Task: estimate the PET-OMAD-S (machine-learned potential) result for Ca3Cu2Hg2P4 [P-3m1].
Answer: unit cell volume (Z = 1) 215.7 Å³ and volume per atom 19.61 Å³

Task: estimate the DFT (r2SCAN) result for AcPtAs [P213].
Answer: conventional cell volume 300.0 Å³ and number of formula units Z 4

Q: What does DFT (PBEsol) give for MgPbP2O8 [C2/m]?
A: The conventional cell volume (24 atoms) is 288.5 Å³.

Task: estimate the GFN1-xTB (tight binding) result for InB5N6 [P-62m] (remark: doubtful: it relaxed to a cell whose proportions differ from the given one's by over 8%).
Answer: unit cell volume 144.6 Å³ and number of formula units Z 1